Calculated properties

r2SCAN+U shifted to the HSE06 gap gives RaCuFeCmO5 (P4mm) a long-wavelength refractive index of 2.23, a clamped-ion dielectric permittivity ε(∞) of 4.99, an optical constant n at 589 nm of 2.36, a zero-frequency electronic birefringence Δn(0) of 0.245, a birefringence at 589 nm of 0.355 and a photon energy at which the direct absorption coefficient reaches 1 μm⁻¹ of 2.84 eV.

r2SCAN shifted to the HSE06 gap predicts that FrLuO2 (P63/mmc) has a long-wavelength refractive index of 2.00, a clamped-ion dielectric permittivity ε(∞) of 4.01, an optical constant n at 589 nm of 2.04, a zero-frequency electronic birefringence Δn(0) of 0.071, a birefringence at 589 nm of 0.070 and an Abbe no. of 36.

r2SCAN+rVV10 shifted to the HSE06 gap gives C15H12N2O6 (P-1) a long-wavelength refractive index of 1.76, a clamped-ion dielectric permittivity ε(∞) of 3.10, an optical constant n at 589 nm of 1.80, a zero-frequency electronic birefringence Δn(0) of 0.243, a birefringence at 589 nm of 0.270 and an Abbe no. of 23.

r2SCAN shifted to the HSE06 gap predicts that LiSi2B (P42/nmc) has a long-wavelength refractive index of 3.74, a clamped-ion dielectric permittivity ε(∞) of 14.0, an optical constant n at 589 nm of 4.63, a zero-frequency electronic birefringence Δn(0) of 0.260, a birefringence at 589 nm of 0.488 and a photon energy at which the direct absorption coefficient reaches 1 μm⁻¹ of 2.12 eV.

r2SCAN+U shifted to the HSE06 gap gives RaSr2CoO5 (I4/mcm) a long-wavelength refractive index of 2.17, a clamped-ion dielectric permittivity ε(∞) of 4.70, an optical constant n at 589 nm of 2.36, a zero-frequency electronic birefringence Δn(0) of 0.207, a birefringence at 589 nm of 0.194 and a photon energy at which the direct absorption coefficient reaches 1 μm⁻¹ of 1.64 eV.

r2SCAN+rVV10 shifted to the HSE06 gap gives C12H28Br12Cu6N4Pb (R-3) a long-wavelength refractive index of 1.89, a clamped-ion dielectric permittivity ε(∞) of 3.57, an optical constant n at 589 nm of 1.94, a zero-frequency electronic birefringence Δn(0) of 0.030, a birefringence at 589 nm of 0.033 and an Abbe no. of 24.

r2SCAN+rVV10 shifted to the HSE06 gap predicts that CsLiMgPo2 (I-4m2) has a long-wavelength refractive index of 2.38, a clamped-ion dielectric permittivity ε(∞) of 5.68, an optical constant n at 589 nm of 2.62, a zero-frequency electronic birefringence Δn(0) of 0.004, a birefringence at 589 nm of 0.020 and a photon energy at which the direct absorption coefficient reaches 1 μm⁻¹ of 2.36 eV.

r2SCAN shifted to the HSE06 gap predicts that Li8ThSe6 (R-3) has a long-wavelength refractive index of 2.23, a clamped-ion dielectric permittivity ε(∞) of 4.96, an optical constant n at 589 nm of 2.34, a zero-frequency electronic birefringence Δn(0) of 0.023, a birefringence at 589 nm of 0.030 and an Abbe no. of 15.

r2SCAN+rVV10 shifted to the HSE06 gap predicts that RbTl2TaBr8 (P2/m) has a long-wavelength refractive index of 2.23, a clamped-ion dielectric permittivity ε(∞) of 4.97, an optical constant n at 589 nm of 2.74, a zero-frequency electronic birefringence Δn(0) of 0.238, a birefringence at 589 nm of 0.801 and a photon energy at which the direct absorption coefficient reaches 1 μm⁻¹ of 1.77 eV.

r2SCAN shifted to the HSE06 gap predicts that RbRhH4 (P-1) has a long-wavelength refractive index of 2.06, a clamped-ion dielectric permittivity ε(∞) of 4.24, an optical constant n at 589 nm of 2.32, a zero-frequency electronic birefringence Δn(0) of 0.629, a birefringence at 589 nm of 1.147 and a photon energy at which the direct absorption coefficient reaches 1 μm⁻¹ of 2.49 eV.

r2SCAN+rVV10 shifted to the HSE06 gap gives CaCdI4 (C2/m) a long-wavelength refractive index of 2.09, a clamped-ion dielectric permittivity ε(∞) of 4.37, an optical constant n at 589 nm of 2.18, a zero-frequency electronic birefringence Δn(0) of 0.028, a birefringence at 589 nm of 0.033 and an Abbe no. of 17.

r2SCAN shifted to the HSE06 gap predicts that Na3Cd3ReO8 (R-3m) has a long-wavelength refractive index of 2.16, a clamped-ion dielectric permittivity ε(∞) of 4.67, an optical constant n at 589 nm of 2.34, a zero-frequency electronic birefringence Δn(0) of 0.282, a birefringence at 589 nm of 0.409 and an Abbe no. of 7.0.

r2SCAN shifted to the HSE06 gap predicts that KZnBP2O8 (C2/c) has a long-wavelength refractive index of 1.55, a clamped-ion dielectric permittivity ε(∞) of 2.41, an optical constant n at 589 nm of 1.56, a zero-frequency electronic birefringence Δn(0) of 0.007, a birefringence at 589 nm of 0.007 and an Abbe no. of 85.

r2SCAN+U shifted to the HSE06 gap gives Li5VO(PO4)2 (Ibam) a long-wavelength refractive index of 1.72, a clamped-ion dielectric permittivity ε(∞) of 2.97, an optical constant n at 589 nm of 1.79, a zero-frequency electronic birefringence Δn(0) of 0.240, a birefringence at 589 nm of 0.388 and a photon energy at which the direct absorption coefficient reaches 1 μm⁻¹ of 3.07 eV.

r2SCAN shifted to the HSE06 gap predicts that IrPSe (P213) has a long-wavelength refractive index of 3.63, a clamped-ion dielectric permittivity ε(∞) of 13.2, an optical constant n at 589 nm of 4.06, a photon energy at which the direct absorption coefficient reaches 1 μm⁻¹ of 2.73 eV, a theoretical absorption onset relative to the band gap of 0.47 eV and a photon energy at which the direct absorption coefficient reaches 10 μm⁻¹ of 2.98 eV.

r2SCAN+U+rVV10 shifted to the HSE06 gap gives PbCdMnCl6 (P-31c) a long-wavelength refractive index of 1.93, a clamped-ion dielectric permittivity ε(∞) of 3.71, an optical constant n at 589 nm of 1.98, a zero-frequency electronic birefringence Δn(0) of 0.010, a birefringence at 589 nm of 0.010 and an Abbe no. of 25.

r2SCAN+rVV10 shifted to the HSE06 gap gives C13H9N4S3 (P-1) a long-wavelength refractive index of 2.26, a clamped-ion dielectric permittivity ε(∞) of 5.12 and a zero-frequency electronic birefringence Δn(0) of 1.156.

r2SCAN+rVV10 shifted to the HSE06 gap predicts that CsHgAuSe2 (Cmme) has a long-wavelength refractive index of 2.54, a clamped-ion dielectric permittivity ε(∞) of 6.43, an optical constant n at 589 nm of 2.85, a zero-frequency electronic birefringence Δn(0) of 0.075, a birefringence at 589 nm of 0.069 and a photon energy at which the direct absorption coefficient reaches 1 μm⁻¹ of 2.35 eV.

r2SCAN+rVV10 shifted to the HSE06 gap predicts that KTlZnCl4 (P21/m) has a long-wavelength refractive index of 1.80, a clamped-ion dielectric permittivity ε(∞) of 3.23, an optical constant n at 589 nm of 1.83, a zero-frequency electronic birefringence Δn(0) of 0.043, a birefringence at 589 nm of 0.048 and an Abbe no. of 32.

r2SCAN shifted to the HSE06 gap gives PbCdTeO6 (P-31c) a long-wavelength refractive index of 2.06, a clamped-ion dielectric permittivity ε(∞) of 4.23, an optical constant n at 589 nm of 2.14, a zero-frequency electronic birefringence Δn(0) of 0.103, a birefringence at 589 nm of 0.090 and a photon energy at which the direct absorption coefficient reaches 1 μm⁻¹ of 2.59 eV.

r2SCAN+rVV10 shifted to the HSE06 gap predicts that MgSe (P63/m) has a long-wavelength refractive index of 1.93, a clamped-ion dielectric permittivity ε(∞) of 3.71, an optical constant n at 589 nm of 2.00, a zero-frequency electronic birefringence Δn(0) of 0.023, a birefringence at 589 nm of 0.026 and an Abbe no. of 19. In experiments on MgSe (phase not stated), the refractive index is 2.44 (at 589 nm). In experiments on MgSe (rock-salt, Fm-3m), the electronic permittivity is 5.95.

r2SCAN shifted to the HSE06 gap predicts that Ca2B2O5 (P-1) has a long-wavelength refractive index of 1.64, a clamped-ion dielectric permittivity ε(∞) of 2.68, an optical constant n at 589 nm of 1.65, a zero-frequency electronic birefringence Δn(0) of 0.081, a birefringence at 589 nm of 0.084 and an Abbe no. of 66.

r2SCAN shifted to the HSE06 gap+SOC gives CaPb2SnBr8 (P2/m) a long-wavelength refractive index of 2.17, a clamped-ion dielectric permittivity ε(∞) of 4.73, an optical constant n at 589 nm of 2.33, a zero-frequency electronic birefringence Δn(0) of 0.030, a birefringence at 589 nm of 0.046 and an Abbe no. of 8.1.

r2SCAN shifted to the HSE06 gap+SOC gives orthorhombic BiF3 a long-wavelength refractive index of 1.88, a clamped-ion dielectric permittivity ε(∞) of 3.54, an optical constant n at 589 nm of 1.92, a zero-frequency electronic birefringence Δn(0) of 0.061, a birefringence at 589 nm of 0.062 and an Abbe no. of 29. In the lab, BiF3 (phase not stated) shows a refractive index of 1.74 (at 589 nm).

r2SCAN+U shifted to the HSE06 gap predicts that SrMoO3 (C2/m) has a long-wavelength refractive index of 2.86, a clamped-ion dielectric permittivity ε(∞) of 8.20, a zero-frequency electronic birefringence Δn(0) of 1.236, a birefringence at 589 nm of 1.978 and a photon energy at which the direct absorption coefficient reaches 1 μm⁻¹ of 1.28 eV.

r2SCAN shifted to the HSE06 gap gives RhAsS (Pca21) a long-wavelength refractive index of 3.82, a clamped-ion dielectric permittivity ε(∞) of 14.6, an optical constant n at 589 nm of 4.63, a zero-frequency electronic birefringence Δn(0) of 0.008, a birefringence at 589 nm of 0.047 and a photon energy at which the direct absorption coefficient reaches 1 μm⁻¹ of 2.31 eV.

r2SCAN+U shifted to the HSE06 gap gives Ca2BiFeO6 (C2/m) a long-wavelength refractive index of 2.25, a clamped-ion dielectric permittivity ε(∞) of 5.06, an optical constant n at 589 nm of 2.43, a zero-frequency electronic birefringence Δn(0) of 0.059, a birefringence at 589 nm of 0.102 and a photon energy at which the direct absorption coefficient reaches 1 μm⁻¹ of 2.55 eV.

r2SCAN shifted to the HSE06 gap gives KEu(SO4)2 (P-1) a long-wavelength refractive index of 1.69, a clamped-ion dielectric permittivity ε(∞) of 2.86, an optical constant n at 589 nm of 1.77, a zero-frequency electronic birefringence Δn(0) of 0.082, a birefringence at 589 nm of 0.123 and an Abbe no. of 6.3.

r2SCAN+rVV10 shifted to the HSE06 gap gives Rb2Te2 (P-62m) a long-wavelength refractive index of 2.08, a clamped-ion dielectric permittivity ε(∞) of 4.31, an optical constant n at 589 nm of 2.26, a zero-frequency electronic birefringence Δn(0) of 0.617, a birefringence at 589 nm of 0.913 and a photon energy at which the direct absorption coefficient reaches 1 μm⁻¹ of 3.15 eV.

r2SCAN+rVV10 shifted to the HSE06 gap gives ordered AgGa0.5Al0.5Te2 (I-4) a long-wavelength refractive index of 2.87, a clamped-ion dielectric permittivity ε(∞) of 8.25, an optical constant n at 589 nm of 3.41, a zero-frequency electronic birefringence Δn(0) of 0.017, a birefringence at 589 nm of 0.021 and a photon energy at which the direct absorption coefficient reaches 1 μm⁻¹ of 1.81 eV.

r2SCAN+U shifted to the HSE06 gap gives FeAl2(PO4)3 (P1) a long-wavelength refractive index of 1.52, a clamped-ion dielectric permittivity ε(∞) of 2.32, an optical constant n at 589 nm of 1.54, a zero-frequency electronic birefringence Δn(0) of 0.015, a birefringence at 589 nm of 0.017 and an Abbe no. of 40.

r2SCAN+rVV10 shifted to the HSE06 gap predicts that K3Ag3P2 (R-3m) has a long-wavelength refractive index of 2.73, a clamped-ion dielectric permittivity ε(∞) of 7.44, an optical constant n at 589 nm of 3.41, a zero-frequency electronic birefringence Δn(0) of 0.191, a birefringence at 589 nm of 0.666 and a photon energy at which the direct absorption coefficient reaches 1 μm⁻¹ of 1.74 eV.